Simulation summary

crystal & symmetry & functional & result \\
\hline
LaPd$_2$Si$_2$ & P4/nmm & r²SCAN & shortest Pd–Si bond length 2.46 Å; shortest La–Si bond length 3.25 Å \\
Eu$_2$Co(SO$_4$)$_2$(TeO$_3$)$_2$ & P$\bar{1}$ & r²SCAN & shortest S–O bond length 1.46 Å; shortest Te–O bond length 1.86 Å; shortest Co–O bond length 1.91 Å; shortest Eu–O bond length 2.43 Å \\
HfNiGa$_2$ & I4mm & r²SCAN & shortest Ni–Ga bond length 2.41 Å; shortest Hf–Ni bond length 2.65 Å; shortest Hf–Ga bond length 2.79 Å \\
Na$_4$LiVI$_8$ & Cmmm & r2SCAN+U+rVV10 & shortest V–I bond length 2.80 Å; shortest Li–I bond length 2.99 Å; shortest Na–I bond length 3.09 Å \\